DD-RSH-CAM run on tetragonal AgCsO (I4/mmm), V_{O} defect (remark: further charges may be stable) finished: (1+/0) donor level above the valence band = 1.91 eV, (1+/0) donor level below the conduction band = 2.40 eV